Simulation summary

HSE06+BSE gives NaYRuH₆ (space group F4̄3m, #216) (-2.4% biaxial strain parallel to (111), zero out-of-plane strain) an energy of the lowest optically active exciton of 3.649 eV and a n_BSE(589 nm) of 2.382.
HSE06+BSE predicts that Li₂NiO₂ (space group Immm, #71) has an energy of the lowest optically active exciton of 3.797 eV.
HSE06+BSE gives RbPbIrH6 (space group P3m1) (on the lattice of KPbIrH6) an energy of the lowest optically active exciton of 2.672 eV and a n_BSE(589 nm) of 2.655.